{"compound": "Sc2FeRh5B2", "space_group": "P4/mbm, no. 127", "method": "PBEsol", "a-axis resistivity at 300 K [micro-ohm cm]": 76, "c-axis resistivity at 300 K [micro-ohm cm]": 19}